Formula	Symmetry	Theory	Result
ordered Hg0.5Cd0.5Po	R3m, No. 160	r2SCAN+rVV10	unit cell volume (hexagonal axes, 12 atoms) 454.4 Å³; volume per atom 37.87 Å³
Ir2RuW	P4/mmm, No. 123	PET-OMat-S (machine-learned potential)	unit cell volume (4 atoms) 58.44 Å³
OTc2Ti4	Fd-3m, No. 227	r²SCAN	unit cell volume 1559 Å³; number of atoms in the cell 112
C3NbRuW	Amm2, No. 38	r²SCAN	unit cell volume (Z = 2) 125.9 Å³
Cl3InLi2	Immm, No. 71	GGA-PBEsol	unit cell volume (12 atoms) 258.2 Å³
F4Li2Mg	P4122, No. 91	r²SCAN	unit cell volume (28 atoms) 279.7 Å³
AsBNaNi3	P6/mmm, No. 191	r²SCAN	unit cell volume (Z = 2) 152.0 Å³; volume per atom 12.67 Å³
SnCdS2	P4/mmm	r2SCAN+rVV10	unit cell volume (Z = 1) 87.65 Å³
NSnTi2	P63/mmc, No. 194	r²SCAN	unit cell volume 116.6 Å³; number of atoms in the cell 8
C6NTi7	R-3, No. 148	r²SCAN	unit cell volume (hexagonal axes) 421.3 Å³; number of atoms in the cell 42; volume per atom 10.03 Å³
Cu6Nb7	R-3m, No. 166	r²SCAN	unit cell volume (hexagonal axes, Z = 3) 584.2 Å³
AlAs3Ga3N	Pm, No. 6	SOGGA11	unit cell volume 153.5 Å³; number of formula units Z 1
CoNbTa	Fmmm, No. 69	r2SCAN+rVV10	unit cell volume (Z = 8) 365.5 Å³
Ti3WAl2C2	P3m1	GGA-PBEsol	unit cell volume (Z = 1) 106.8 Å³; volume per atom 13.36 Å³
Cr9K2O19	C2/m, No. 12	PBE+U	unit cell volume 711.6 Å³; number of atoms in the cell 60
O6ScTiY2	I4/m, No. 87	MACE-MPA-0 (machine-learned potential)	unit cell volume 241.6 Å³; number of atoms in the cell 20
SbSiTi	P4/nmm, No. 129	PET-MAD-S 1.6 (machine-learned potential)	unit cell volume (6 atoms) 107.3 Å³; volume per atom 17.88 Å³
Fe2Pd	P-3m1, No. 164	PET-OMat-S (machine-learned potential)	unit cell volume 39.99 Å³; number of formula units Z 1
PtGe4	P3121	r²SCAN	unit cell volume 269.9 Å³; number of formula units Z 3
half-Heusler ScNiSb	F-43m	GGA-PBEsol	unit cell volume 220.0 Å³; number of formula units Z 4
Zr2CN	R-3m	PET-OMAD-S (machine-learned potential)	unit cell volume (hexagonal axes, 12 atoms) 147.0 Å³; volume per atom 12.25 Å³
In5Mg8Sn	I-4, No. 82	r²SCAN	unit cell volume (Z = 2) 672.6 Å³
CuZr	Pm-3m	GGA-PBE	unit cell volume (2 atoms) 35.03 Å³
cubic AgBiBr6Cs2	-	MS2	unit cell volume (Z = 4) 1447 Å³